DFT results

Formula  Space group  Method  Result
AlTm  No. 57  r²SCAN  electron-phonon coupling parameter λ_ep 0.38; share of the total EPC constant due to the three lowest-frequency phonon branches 11 %; T_c (superconducting, no 4f moments) 0.18 K; anisotropic superconducting T_c neglecting 4f magnetic moments 0.21 K; McMillan T_c neglecting 4f magnetic moments 0.21 K; T_c (Allen-Dynes, no 4f moments) 0.21 K
Ga6Zr10N  No. 162  r²SCAN  electron-phonon coupling parameter λ_ep 0.89; share of the total EPC constant due to the three lowest-frequency phonon branches 28 %; T_c 6.6 K; anisotropic T_c 7.3 K; T_c^McMillan 7.0 K; Tc (Allen-Dynes) 7.4 K
BiIn3Te2  I4/mmm  PBEsol+SOC  electron-phonon coupling parameter λ_ep 0.60; share of the total EPC constant due to the three lowest-frequency phonon branches 27 %; T_c 1.2 K; anisotropic T_c 1.3 K; T_c^McMillan 1.4 K; Tc (Allen-Dynes) 1.5 K
CaGaGe  P63/mmc  r²SCAN  electron-phonon coupling parameter λ_ep 0.84; share of the total EPC constant due to the three lowest-frequency phonon branches 66 %; T_c 3.6 K; anisotropic T_c 4.4 K; T_c^McMillan 4.0 K; Tc (Allen-Dynes) 4.1 K
D022 hafnium trialuminide  No. 139  PBEsol+SOC  electron-phonon coupling parameter λ_ep 0.20; share of the total EPC constant due to the three lowest-frequency phonon branches 34 %; T_c 0.00 K; anisotropic T_c 0.00 K; electronic heat capacity coefficient renormalised by electron-phonon coupling 3.5 mJ/(K² mol of formula units); spin-summed Fermi-level DOS 0.31 per eV per atom
Rh7Zr4Ge6  No. 229  r²SCAN  electron-phonon coupling parameter λ_ep 0.34; share of the total EPC constant due to the three lowest-frequency phonon branches 6 %; T_c 0.00 K; anisotropic T_c 0.00 K; electronic heat capacity coefficient renormalised by electron-phonon coupling 17 mJ/(K² mol of formula units); spin-summed Fermi-level DOS 0.32 per eV per atom
Zn12Er  No. 139  r²SCAN  electron-phonon coupling parameter λ_ep 0.29; share of the total EPC constant due to the three lowest-frequency phonon branches 20 %; T_c (superconducting, no 4f moments) 0.00 K; anisotropic superconducting T_c neglecting 4f magnetic moments 0.00 K; electronic heat capacity coefficient renormalised by electron-phonon coupling 6.7 mJ/(K² mol of formula units); spin-summed Fermi-level DOS 0.17 per eV per atom
rock-salt ScAs  Fm-3m  r²SCAN  electron-phonon coupling parameter λ_ep 0.10; share of the total EPC constant due to the three lowest-frequency phonon branches 25 %; T_c 0.00 K; anisotropic T_c 0.00 K; electronic heat capacity coefficient renormalised by electron-phonon coupling 0.55 mJ/(K² mol of formula units); spin-summed Fermi-level DOS 0.11 per eV per atom
IrAl4Ge  I41/amd  PBEsol+SOC  electron-phonon coupling parameter λ_ep 0.33; share of the total EPC constant due to the three lowest-frequency phonon branches 20 %; T_c 0.00 K; anisotropic T_c 0.00 K; electronic heat capacity coefficient renormalised by electron-phonon coupling 4.8 mJ/(K² mol of formula units); spin-summed Fermi-level DOS 0.26 per eV per atom
MgB  No. 166  r²SCAN  electron-phonon coupling parameter λ_ep 0.40; share of the total EPC constant due to the three lowest-frequency phonon branches 11 %; T_c 0.95 K; anisotropic T_c 23 K; T_c^McMillan 1.2 K; Tc (Allen-Dynes) 1.2 K
MnCo5Al4  P4/mmm  GGA-PBEsol  electron-phonon coupling strength in the minority spin channel 0.041; transport EPC parameter in the minority spin channel 0.045
Mn2FeGe3  Cmmm  GGA-PBEsol  electron-phonon coupling strength in the minority spin channel 0.30; transport EPC parameter in the minority spin channel 0.31
In2NiY  No. 63  r²SCAN  electron-phonon coupling parameter λ_ep 0.26; share of the total EPC constant due to the three lowest-frequency phonon branches 21 %; T_c 0.00 K; anisotropic T_c 0.00 K; electronic heat capacity coefficient renormalised by electron-phonon coupling 4.8 mJ/(K² mol of formula units); spin-summed Fermi-level DOS 0.40 per eV per atom